First-principles data

| Crystal | Space group | Method | Remark | Result |
|---|---|---|---|---|
| B₂Ta | I4₁/amd | r²SCAN+rVV10 | - | unit cell volume 108.6 Å³; number of atoms in the cell 12 |
| Al₃Au₃SSe₅ | Cm | PBEsol | - | unit cell volume (Z = 2) 526.5 Å³ |
| P₂TaTi₃ | I4mm | PBEsol | - | unit cell volume 173.0 Å³; number of atoms in the cell 12 |
| AgLa | Pnma | SevenNet-l3i5 (machine-learned potential) | - | unit cell volume 234.7 Å³; number of atoms in the cell 8 |
| O₄TiV | Pmn2₁ | PBE | - | unit cell volume (12 atoms) 137.5 Å³; volume per atom 11.46 Å³ |
| Li₃Se₄V | P4̄3m | r²SCAN+rVV10 | - | unit cell volume (Z = 1) 225.4 Å³; volume per atom 28.18 Å³ |
| MnPt₂Zr | Pmmm | SevenNet-l3i5 (machine-learned potential) | not the ground state | unit cell volume 65.70 Å³; number of formula units Z 1 |
| ZnCd5S4Se2 | Cm | PET-OMat-S (machine-learned potential) | - | unit cell volume 631.4 Å³; number of formula units Z 2 |
| Cu6ScO8 | Fm-3m | r²SCAN+U | - | unit cell volume (Z = 4) 758.4 Å³ |
| GaAlSb2 | R3m | PET-OMAD-S+D3(BJ) (machine-learned potential) | - | unit cell volume (hexagonal axes) 334.4 Å³; number of formula units Z 3 |
| sulvanite Cu₃NbS₄ | - | r2SCAN | - | unit cell volume (Z = 1) 164.6 Å³; volume per atom 20.58 Å³ |
| Rh4Co4Hg4Al3Ga | P-43m | MACE-MPA-0 (machine-learned potential) | - | unit cell volume 239.6 Å³; number of atoms in the cell 16; volume per atom 14.97 Å³ |
| wolframite-type MgMoO₄ | - | SevenNet-l3i5 (machine-learned potential) | - | unit cell volume 136.6 Å³; number of atoms in the cell 12 |
| CuMnSb₂Y | I4̄m2 | WC | not the ground state | unit cell volume 207.1 Å³; number of atoms in the cell 10 |
| F₆RbScZn | Pmma | r2SCAN | - | unit cell volume 270.9 Å³; number of formula units Z 2; volume per atom 15.05 Å³ |
| ThZrSb | I4/mmm | r²SCAN+rVV10 | - | unit cell volume 323.3 Å³; number of atoms in the cell 12; volume per atom 26.94 Å³ |
| As₄CdPb₂Zn | I4̄ | r2SCAN | - | unit cell volume 452.8 Å³; number of formula units Z 2 |
| Ag₃Cu₃In₂ | Pmm2 | PET-OMat-S (machine-learned potential) | doubtful: it relaxed to a cell whose proportions differ from the given one's by over 8% | unit cell volume (8 atoms) 143.9 Å³ |
| tau-Al₃B₆Ni₂₀ | - | r2SCAN | - | unit cell volume (116 atoms) 1117 Å³; volume per atom 9.630 Å³ |
| Ga₃Y | Pm3̄m | LDA | - | unit cell volume (Z = 1) 72.04 Å³; volume per atom 18.01 Å³ |
| AgTbTe₂ | P4̄2₁m | r2SCAN | not the ground state | unit cell volume 241.4 Å³; number of atoms in the cell 8; volume per atom 30.17 Å³ |
| AgSbSO2F6 | P21/c | r2SCAN | - | unit cell volume 672.8 Å³; number of formula units Z 4 |
| CoN₄TaZn₃ | P1 | r2SCAN | - | unit cell volume 345.3 Å³; number of formula units Z 3; volume per atom 12.79 Å³ |
| Ba₂S₆SnTi | R3̄ | LDA | - | unit cell volume (hexagonal axes, 30 atoms) 678.5 Å³; volume per atom 22.62 Å³ |